{"formula": "double perovskite Cs2AgInBr6", "sg": "Fm-3m", "xc": "r2SCAN+rVV10", "unit cell volume (40 atoms) [Å³]": 1316, "volume per atom [Å³]": 32.91}
{"formula": "zinc metatitanate", "sg": "P21/c, no. 14", "xc": "r2SCANh", "unit cell volume [Å³]": 402.8, "number of atoms in the cell": 40}